DFT results

1. EuFeGe3 (I4mm): PBEsol volume of the unit cell 178.0 Å³, number of atoms in the cell 10
2. YLi4Ag (#216): PBEsol unit-cell volume (Z = 4) 431.6 Å³
3. La3CoAl3Sn2 (#189): PBEsol unit cell volume 211.1 Å³, number of formula units Z 1
4. epsilon-indium sulfide: r2SCAN+rVV10 volume of the conventional unit cell (hexagonal axes) 661.7 Å³, number of atoms in the cell 30
5. Sr3MgIn2 (#10): r2SCAN+D3(BJ) unit cell volume 201.1 Å³, number of formula units Z 1
6. Ag2Hg4Ni3F30 (#147): r2SCAN+rVV10 unit-cell volume (Z = 1) 490.6 Å³, volume per atom 12.58 Å³
7. hexagonal Al4SiC4: r2SCAN volume of the conventional unit cell 201.2 Å³, number of formula units Z 2, volume per atom 11.18 Å³
8. Sn2WMoTe8 (#156): r2SCAN+rVV10 unit-cell volume 341.6 Å³, number of atoms in the cell 12
9. titanium orthosilicate (TiSiO4) (#109): MACE-MPA-0 (machine-learned potential) cell volume V (24 atoms) 223.5 Å³
10. Mg2PdAl (P4/mmm): PBEsol cell volume (4 atoms) 66.89 Å³, volume per atom 16.72 Å³
11. Nb2Mo2O11 (#18): r2SCAN unit cell volume 423.6 Å³, number of atoms in the cell 30
12. Ta4VB4 (#12): PBE unit cell volume (18 atoms) 209.7 Å³
13. Co2HfTe2 (#164): r2SCAN unit cell volume (5 atoms) 113.4 Å³
14. Mg2Zr2Ti (I4/mmm): PET-MAD-S 1.6 (machine-learned potential) unit cell volume (Z = 2) 217.7 Å³, volume per atom 21.77 Å³
15. silica (SiO2) (#1): PBEsol unit-cell volume (Z = 4) 206.2 Å³, volume per atom 17.18 Å³
16. ScNiC2 (#38): HSE06 unit-cell volume (8 atoms) 83.96 Å³
17. Mg2ZnS3 (#164): PBEsol unit-cell volume 101.1 Å³, number of atoms in the cell 6
18. TaTi2NbO8 (#47): r2SCAN conventional cell volume 134.6 Å³, number of atoms in the cell 12
19. WMoS3Se (#156): rev-vdW-DF2 volume of the conventional unit cell 111.2 Å³, number of atoms in the cell 6
20. PbTcO4I (#12): r2SCAN+rVV10 unit cell volume 630.8 Å³, number of formula units Z 4
21. Li12Bi3Sb (#44): r2SCAN unit cell volume 656.9 Å³, number of formula units Z 2
22. ZrPt2Se3Te3 (#8): rev-vdW-DF2 unit-cell volume 448.5 Å³, number of atoms in the cell 18
23. SiCH4Br (Pbca): HSE06 unit cell volume (Z = 8) 1006 Å³
24. LiLuTi2O6 (Pnma): r2SCAN conventional cell volume 402.4 Å³, number of formula units Z 4, volume per atom 10.06 Å³